Computed values

[r2SCAN meta-GGA] Y8BSe4S3 (space group R-3m, rhombohedral): ΔH_f = -2.0 eV atom⁻¹
[r2SCAN+rVV10] La6Sb3As2P (space group C2/m, monoclinic): ΔH_f = -1.7 eV atom⁻¹
[RPA@r2SCAN] TaPt2Cu (space group Pmmm, orthorhombic): ΔH_f = -0.5 eV atom⁻¹
[r2SCAN meta-GGA] Ta2FeGa3 (space group P6_3/mmc, hexagonal): ΔH_f = -0.3 eV atom⁻¹
[r2SCAN+rVV10] Ba3VSe5 (space group Pnma): ΔH_f = -1.9 eV atom⁻¹
[r2SCAN+rVV10] Y3Se (space group P-6m2, hexagonal): ΔH_f = -0.9 eV atom⁻¹
[r2SCAN meta-GGA] ZnGa3SnN5 (space group P2_1, monoclinic): ΔH_f = -0.4 eV atom⁻¹
[r2SCAN meta-GGA] La2Co3 (space group Cmce, orthorhombic): ΔH_f = 0.0 eV atom⁻¹
[r2SCAN+rVV10] In3SbTe4 (space group R-3m): ΔH_f = -0.3 eV atom⁻¹
[r2SCAN+rVV10] Cs3SbS3 (space group P2_13, cubic): ΔH_f = -1.2 eV atom⁻¹
[r2SCAN meta-GGA] Li3TlIn2O6 (space group C2/m, monoclinic): ΔH_f = -1.7 eV atom⁻¹
[AM05] Mg4LaAg (space group P4/mmm): ΔH_f = -0.1 eV atom⁻¹